Simulation summary

Compound; Space group; System; Theory; Remark; Net spin moment of the cell [μB]; Largest spin moment on one atom [μB]
rutile germanium(IV) oxide; P42/mnm; Mg atom occupying a Ge lattice site (Mg_Ge), 1 of 8 replaced; mBEEF; doubtful: the moment doesn't fit the electron count, so bands are partly filled on this k-mesh; 1.656; 0.194
Ag2CdSiS4; Pmn21; Co atom occupying a Cd lattice site (Co_Cd), 1 of 4 replaced; r2SCAN+rVV10; -; 3; 2.456